Simulation summary

ZrSnO4 (zirconium tin oxide) (Cmmm) by r²SCAN -> Fröhlich coupling α of the electrons 1.51, binding of the electrons' large polaron 120.8 meV, mass of the electrons' large polaron 0.539 mₑ, Fröhlich coupling α of the holes 3.16, binding of the holes' large polaron 258.3 meV, mass of the holes' large polaron 3.499 mₑ
Ge3Sb2O9 (P63/m) by r²SCAN -> Fröhlich coupling α of the electrons 2.59, binding of the electrons' large polaron 166.8 meV, mass of the electrons' large polaron 1.821 mₑ, Fröhlich coupling α of the holes 3.34, binding of the holes' large polaron 217.9 meV, mass of the holes' large polaron 3.779 mₑ
rhombohedral Al4C3 by r²SCAN -> Fröhlich coupling α of the electrons 0.61, binding of the electrons' large polaron 53.6 meV, mass of the electrons' large polaron 0.402 mₑ, Fröhlich coupling α of the holes 1.24, binding of the holes' large polaron 109.5 meV, mass of the holes' large polaron 2.458 mₑ
Li6Zn13O16 (lithium zinc oxide) (P-43n) by r²SCAN -> Fröhlich coupling α of the electrons 1.16, binding of the electrons' large polaron 79.8 meV, mass of the electrons' large polaron 0.373 mₑ, Fröhlich coupling α of the holes 2.82, binding of the holes' large polaron 199.0 meV, mass of the holes' large polaron 3.598 mₑ